Task: estimate the r²SCAN result for tetragonal Ti$_{2}$FeGa$_{2}$ in I4$_{1}$/amd, no. 141.
Answer: resistivity–mean free path product along the worst axis 112 ×10⁻¹⁶ Ω m² and charge-current spin polarization P$_{j}$ -63 %

Q: What does HSE06 give for monoclinic Ba$_{4}$SiBr$_{4}$ in C2/m, no. 12?
A: The calculated bandgap is 1.0 eV.

Task: estimate the r2SCAN+rVV10 with HSE06 band edges result for F-43m InP(110) on P-43m Cu3VS4(110).
Answer: valence band offset ΔE$_{v}$ (positive if lower in Cu$_{3}$VS$_{4}$) 0.02 eV and conduction band offset ΔE$_{c}$ (positive if lower in Cu$_{3}$VS$_{4}$) -0.60 eV

Q: What does r²SCAN give for orthorhombic Ca$_{6}$Au$_{5}$Ge in Cmmm, no. 65?
A: The real dielectric function ε$_{1}$(633 nm) is -9.3 and the Im(ε) at 633 nm is 6.4.

Task: estimate the r2SCAN+U shifted to the HSE06 gap result for YCrUO6 in P-31c.
Answer: n$_{∞}$ 2.10, electronic dielectric constant 4.43, index of refraction at 589 nm 2.17, birefringence in the long-wavelength limit 0.169, Δn(589 nm) 0.190 and Abbe number V$_{d}$ 24

Q: What does r²SCAN give for Zr2Ti3Ru in R-3m?
A: The compression modulus is 134 GPa.

Task: estimate the r²SCAN result for Sr2IrAuAl4 in Amm2, #38.
Answer: stiffness matrix element C$_{44}$ 24.0 GPa, stiffness matrix element C$_{55}$ 29.4 GPa and stiffness matrix element C$_{66}$ 64.4 GPa

Q: What does r²SCAN give for rhombohedral FrTaF$_{6}$ in R-3, no. 148?
A: The calculated minimum direct band gap is 7.20 eV, the calculated E$_{g}$^SOC is 6.65 eV and the calculated E$_{g}$^dir (with SOC) is 6.71 eV.

Q: What does optPBE-vdW give for monoclinic C$_{2}$H$_{6}$O$_{6}$ in P2$_{1}$/c, no. 14 (P = 3 GPa)?
A: The electron band mass is 4.19 m_0.

Task: estimate the r2SCAN+rVV10 result for KBiP2Se6 in P21, #4.
Answer: valence-band separation E$_{v1}$ − E$_{v2}$ 0.04 eV

Q: What does r2SCAN+U give for trigonal NiSnTeO$_{6}$(0001) surface in P-31c, no. 163 (outermost layer half a layer of NiTe, subsurface 3 O, from the bulk band edges)?
A: The E$_{vac}$ − E$_{CBM}$ is 5.6 eV.

Task: estimate the r²SCAN result for cubic CaO$_{2}$(100) surface in Pa-3, no. 205.
Answer: surface energy per unit area 0.7 J m-2

Task: estimate the HSE06 with spin-orbit coupling result for orthorhombic Si$_{2}$Se in Cmcm, no. 63.
Answer: E$_{inv}$ (HSE06, negative for inverted bands) 1.15 eV, HSE06+SOC band gap 0.50 eV and topologically nontrivial band gap calculated with HSE06 0.00 eV

Task: estimate the r²SCAN result for orthorhombic Ta$_{3}$CoB$_{3}$(041) surface in Cmcm, no. 63.
Answer: workfunction 4.2 eV

Q: What does r²SCAN give for Na5Sn2 in R-3m?
A: The electric field gradient V$_{zz}$ at Sn is 8.46 ×10²¹ V/m² and the EFG asymmetry (Sn) is 0.00.

Task: estimate the HSE06 result for the (001) surface of Cu3In2GaSe6 in C2 (ending in CuInSe2 over CuSe, from the bulk band edges).
Answer: E$_{vac}$ − E$_{CBM}$ 4.7 eV

Q: What does r2SCAN+rVV10 give for monoclinic C$_{5}$H$_{9}$Cl$_{5}$MoNO$_{2}$(100) surface in P2$_{1}$, no. 4 (outermost layer H, subsurface H, half a layer of H, 2 C, half a layer of H, OH and Cl, from the bulk band edges)?
A: The E$_{vac}$ − E$_{VBM}$ is 5.5 eV.

Q: What does PET-OMat-S (machine-learned potential) give for a Nb-on-Ti substitution ($\mathrm{Nb_{Ti}}$) in cubic TiTaWAl in F-43m, no. 216 (site fraction 1/8)?
A: The ΔE$_{sub}$ is 0.5 eV.

Task: estimate the HSE06 result for Si2C5 in Pna21.
Answer: calculated minimum direct band gap 0.92 eV

Task: estimate the r²SCAN result for a Cu-on-Mg substitution ($\mathrm{Cu_{Mg}}$) in rhombohedral Ba$_{2}$Mg$_{3}$Zn in R-3m, no. 166 (site fraction 1/12).
Answer: ΔE$_{sub}$ 0.5 eV

Task: estimate the r2SCAN+U result for monoclinic Na$_{5}$CeO$_{4}$ in C2/m, no. 12.
Answer: nearest-neighbour bond length d(Ce–O) 2.18 angstrom and nearest-neighbour bond length d(Na–O) 2.31 angstrom

Q: What does r²SCAN give for monoclinic Y$_{2}$Cu$_{3}$Zn$_{2}$ in C2/m, no. 12?
A: The real dielectric function ε$_{1}$(633 nm) is -7.3 and the Im(ε) at 633 nm is 13.

Q: What does r²SCAN give for hexagonal La$_{6}$In$_{2}$Sb in P-62m, no. 189?
A: The Fermi-level density of states is 0.82 per eV per atom.

Q: What does r²SCAN give for monoclinic BaCa$_{3}$Zn in P2$_{1}$/m, no. 11?
A: The E$_{form}$ is -0.1 eV per atom.

Q: What does r²SCAN give for colusite Cu$_{13}$Ge$_{3}$WS$_{16}$?
A: The one-dimensional rms displacement of Cu atoms at 298 K is 0.116 angstrom, the one-dimensional rms displacement of Ge atoms at 298 K is 0.085 angstrom, the one-dimensional rms displacement of W atoms at 298 K is 0.071 angstrom and the one-dimensional rms displacement of S atoms at 298 K is 0.091 angstrom.

Q: What does r²SCAN give for monoclinic Sc$_{8}$MgZr$_{2}$ in C2/m, no. 12?
A: The nearest-neighbour bond length d(Sc–Zr) is 3.15 angstrom, the minimum Sc–Sc interatomic distance is 3.19 angstrom and the nearest-neighbour bond length d(Sc–Mg) is 3.29 angstrom.

Task: estimate the PET-OMat-S (machine-learned potential) result for Mo2RuNi in P4/mmm.
Answer: lowest Γ-point phonon frequency excluding acoustic modes (imaginary reported as negative) 138.0 cm⁻¹

Q: What does HSE06 give for rhombohedral Ba$_{6}$Sr$_{3}$Pb$_{3}$Cu$_{6}$Sn$_{6}$Sb$_{2}$S$_{32}$ in R3, no. 146?
A: The E$_{form}$ is -1.0 eV per atom.

Q: What does HSE06 give for Sr2Pt2Si in C2/c?
A: The calculated bandgap is 0.0 eV.

Q: What does r2SCAN+rVV10 give for MnGaSe3 in Cmc21 (at 300 K) (remark: metallic, and in good metals electrons carry most of the heat; the lattice part leaves out scattering by electrons, so may be too high)?
A: The phonon thermal conductivity in the a direction inside one 100 nm grain is 4.5 W m⁻¹ K⁻¹, the κ$_{L}$ along b in a single 100 nm grain is 0.41 W m⁻¹ K⁻¹ and the grain-interior phonon thermal conductivity parallel to c at 100 nm grain size is 3.2 W m⁻¹ K⁻¹.

Q: What does r²SCAN give for V2Cr2Mn in Cmcm?
A: The electric field gradient V$_{zz}$ at Mn is 1.99 ×10²¹ V/m², the EFG asymmetry (Mn) is 0.51, the abs(C$_{Q}$) for Mn is 15.9 MHz and the highest pure quadrupole resonance frequency of manganese is 4.56 MHz.

Q: What does r²SCAN give for beta-Nb$_{2}$C?
A: The free-carrier plasma frequency is 3.1 eV, the rms Fermi velocity is 0.39 ×10⁶ m/s, the logarithmic average phonon frequency ω$_{log}$ is 24 meV, the α²F(ω)/ω-weighted RMS phonon energy is 33 meV, the Eliashberg function moment 2∫ω α²F(ω) dω is 360 meV² and the phonon energy ħω where cumulative λ(ω) reaches λ/2 is 22 meV.